Calculated properties

| crystal | symmetry | functional | result |
|---|---|---|---|
| KLuS3Zn | Cmcm | the Bethe-Salpeter equation (on r2SCAN's bands) | BSE binding energy of the lowest singlet exciton 0.459 eV; splitting between the lowest singlet and the lowest bright exciton 0.000 meV; splitting between the lowest singlet and the first non-dark singlet 0.000 meV; total oscillator strength f_tot of the first bright exciton 0.59 per nm³; first bright exciton's oscillator strength in its most strongly absorbed polarisation 1.8 per nm³; exciton singlet–triplet splitting 75.7 meV |
| Ba2Br5Cs | P2_1/c | the Bethe-Salpeter equation (on r2SCAN's bands) | BSE binding energy of the lowest singlet exciton 0.758 eV; splitting between the lowest singlet and the first non-dark singlet 14 meV; exciton singlet–triplet splitting 70.7 meV |